Simulation summary

| crystal | space group | method | result |
|---|---|---|---|
| MgZn<sub>3</sub>Se<sub>4</sub> (magnesium zinc selenide) | R3m | vdW-DF3-opt2 | unit cell volume (hexagonal axes) 561.2 Å³; number of formula units Z 3 |
| Lu<sub>3</sub>NiO<sub>6</sub> (lutetium nickel oxide) | Cmc2<sub>1</sub> | r²SCAN+U | unit cell volume 497.2 Å³; number of formula units Z 4 |
| PdAg<sub>2</sub> intermetallic | P-3m1 | DFT (PBEsol) | unit cell volume (3 atoms) 47.48 Å³ |
| AsIr<sub>4</sub>Sb<sub>3</sub>Te<sub>4</sub> | P1 | hybrid DFT (HSE06) | unit cell volume 255.9 Å³; number of atoms in the cell 12 |
| cadmium dihydroxide | Cm | r²SCAN+D4 | unit cell volume 197.2 Å³; number of formula units Z 4 |
| Zr<sub>5</sub>Al<sub>3</sub>C<sub>2</sub> (zirconium aluminum carbide) | Cmcm | DFT (r2SCAN) | unit cell volume (40 atoms) 692.4 Å³ |
| Hf<sub>2</sub>Zr<sub>2</sub>NbO<sub>10</sub> (hafnium zirconium niobium oxide) | R-3m | DFT (PBEsol) | unit cell volume (hexagonal axes) 478.4 Å³; number of formula units Z 3 |
| Bi<sub>2</sub>CaCd<sub>2</sub>Mg<sub>3</sub>Sb<sub>2</sub> | P2/m | DFT (r2SCAN) | unit cell volume (Z = 1) 284.8 Å³; volume per atom 28.48 Å³ |
| LiHg<sub>2</sub>FeTe<sub>4</sub> (lithium mercury iron telluride) | I-42m | r²SCAN+rVV10 | unit cell volume (16 atoms) 505.8 Å³ |
| orthorhombic nickel monogermanide | - | PET-MAD-S 1.6 (machine-learned potential) | unit cell volume (8 atoms) 106.4 Å³; volume per atom 13.30 Å³ |
| tetragonal TlSe | I4/mcm | MACE-MPA-0 (machine-learned potential) | unit cell volume (16 atoms) 497.4 Å³; volume per atom 31.09 Å³ |
| LiMgTlF<sub>4</sub> (lithium magnesium thallium fluoride) | I4mm | optB88-vdW | unit cell volume 221.0 Å³; number of formula units Z 2 |